First-principles data

Calculations on PtCaGeO6 (#163) with r2SCAN + spin-orbit coupling yield a Pt orbital moment for magnetization along the c axis of 0.069 μ_B, an O orbital moment for magnetization along the c axis of 0.011 μ_B, an orbital magnetic moment of platinum with spins along [1 −1 0] of 0.118 μ_B and an orbital magnetic moment of oxygen with spins along [1 −1 0] of 0.013 μ_B.
Calculations on hcp Pd (#194) with r2SCAN + spin-orbit coupling yield a Pd orbital moment for magnetization along the c axis of 0.056 μ_B and an orbital magnetic moment of palladium with spins along [120] of 0.057 μ_B.